{"formula": "Rb2TiIr3O12", "sg": "R-3m, no. 166", "xc": "DFT (r2SCAN)", "m_net per magnetic atom (spins free to rotate) [Bohr magnetons]": 0.00}